When CdSiN2 (#187) is calculated with DFT (LDA), the volume of the unit cell is 55.39 Å³ and the number of atoms in the cell is 4.
We ran DFT-r2SCAN on CaBeSi (#187) and found that its volume of the unit cell (3 atoms) is 57.24 Å³.
We ran r2SCAN+rVV10+SOC on GaB4AsP3Sb (#1) and found that its volume of the unit cell is 146.2 Å³ and its number of atoms in the cell is 10.
When ordered AlTeCl0.5I0.5 (#1) is calculated with HSE06+D3, the volume of the unit cell (6 atoms) is 218.8 Å³.
We ran DFT-r2SCAN on IrPd (#123) and found that its volume of the unit cell is 29.06 Å³ and its number of formula units Z is 1.
We ran DFT-r2SCAN on MnAu6Sn (#12) and found that its volume of the unit cell (Z = 2) is 287.5 Å³.
When CdZnF4 (#65) is calculated with AM05, the volume of the unit cell is 158.9 Å³, the number of formula units Z is 2 and the volume per atom is 13.24 Å³.
When RbScS2 (P63/mmc) is calculated with TM, the volume of the unit cell is 191.1 Å³ and the number of atoms in the cell is 8.
When MgCd3O4 (Pmmm) is calculated with MACE-MPA-0 (machine-learned potential), the volume of the unit cell is 101.7 Å³ and the number of atoms in the cell is 8.
We ran DFT-r2SCAN on Ca2Cu5Co4AuGe4O24 (#16) and found that its volume of the unit cell is 372.8 Å³, its number of formula units Z is 1 and its volume per atom is 9.320 Å³.
When K2YSbTe4 (#10) is calculated with DFT-r2SCAN, the volume of the unit cell (Z = 1) is 286.9 Å³.
We ran BEEF-vdW on NiAg4Sn (C2/m) and found that its volume of the unit cell (12 atoms) is 218.3 Å³.
We ran optB88-vdW on NbRuBi (#216) and found that its volume of the unit cell (12 atoms) is 254.2 Å³.
When V3Re2WP6 (P-31m) is calculated with DFT-PBEsol, the volume of the unit cell is 159.9 Å³ and the number of atoms in the cell is 12.
When SrPtMnGe2 (#119) is calculated with DFT (LDA) (remark: doubtful), the volume of the unit cell (10 atoms) is 179.6 Å³ and the volume per atom is 17.96 Å³.
When Pb2ScNbO6 (C2/m) is calculated with DFT-r2SCAN, the volume of the unit cell is 267.9 Å³ and the number of formula units Z is 2.
We ran DFT-PBE on B2 TiCo (Pm-3m) and found that its volume of the unit cell (2 atoms) is 26.60 Å³.
We ran SevenNet-0 (machine-learned potential) on Nb2Co3Ge (P63/mmc) and found that its volume of the unit cell (12 atoms) is 160.1 Å³ and its volume per atom is 13.34 Å³.
We ran DFT-PBE on KOs2S6 (#227) and found that its volume of the unit cell is 1732 Å³ and its number of formula units Z is 8.
We ran DFT-HSE06 on BeCdZn2TeSe3 (#6) and found that its volume of the unit cell is 388.5 Å³, its number of atoms in the cell is 16 and its volume per atom is 24.28 Å³.
When Ti4GaSn (#187) is calculated with PET-MAD-S 1.6 (machine-learned potential), the volume of the unit cell (6 atoms) is 102.9 Å³.
When AgScTeS (#24) is calculated with DFT-r2SCAN, the volume of the unit cell (16 atoms) is 458.3 Å³.
We ran DFT-PBEsol on In6NP3As2 (Pm) and found that its volume of the unit cell is 291.7 Å³ and its number of atoms in the cell is 12.
We ran r2SCAN+rVV10 on Sn3Se4Te2 (#164) and found that its volume of the unit cell is 254.7 Å³ and its number of atoms in the cell is 9.